[r2SCAN meta-GGA] RhSb2O6 in P42/mnm: unscreened plasma energy of free electrons = 2.62 eV, least unscreened plasma energy over polarisations = 1.68 eV, sunlight absorbed by an opaque piece = 72 %, daylight through a 10 nm film = 70 %, width of hyperbolic range = 0.00 eV, mean interband ε2 from 800 to 2500 nm = 6.6
[HSE06 hybrid DFT] amorphous O0.75W0.25, interstitial Cu, mean across sites (remark: this method failed its lab check; a learned potential made the glass; the carrier often lies away from the defect): transition level above valence band (+3/+2) = 0.76 eV, transition level below conduction band (+3/+2) = 3.01 eV, transition level above valence band (+1/0) = 3.36 eV, transition level below conduction band (+1/0) = 0.41 eV
[r²SCAN+U] FeMgF4 in P-1: net moment = 0.00 μB/atom
[HSE06 hybrid DFT] SnBa3O in Imma: calculated band gap with spin-orbit coupling = 0.00 eV
[DFT (PBEsol)] CoTa3 in Cmmm, at a pressure of 8 GPa: calculated band gap = 0.00 eV
[r2SCAN meta-GGA] AsTaO4 in I41/a: volume = 11.2 Å³/atom
[r2SCAN meta-GGA] Lu in P63/mmc: highest mode slope = 3.8 cm-1/GPa, highest mode Gruneisen parameter = 1.70, least Gruneisen parameter of modes from 50 cm-1 = 0.7, bulk modulus = 49 GPa; vs measured: bulk modulus = 47.6 GPa (hcp, 300 K)
[vdW-DF-C09] AgTi2Zr in P4/mmm: energy of formation = 0.00 eV/atom
[r²SCAN with HSE06 band edges] PtSi in contact with Ge(111): electron barrier = 0.424 eV, hole barrier = 0.229 eV
[OFR2] NbTa8 in I4/mmm, on the lattice of NbW8: density of states within about 0.2 eV of the Fermi level = 1.190 states/eV per atom
[r2SCAN meta-GGA] AlAm2H7 in C2/c: other spins edge below the valence band top = 3.02 eV, other spins edge above the conduction band bottom = 0.64 eV
[r2SCAN meta-GGA] Zr10In3Sb3 in P-62m (remark: metallic, and in good metals electrons carry most of the heat): bulk over shear modulus = 1.99, longitudinal sound speed = 4.96 km/s, transverse sound speed = 2.72 km/s, mean sound speed = 3.03 km/s, Debye temperature = 319 K, minimum lattice thermal conductivity = 0.72 W/(m K)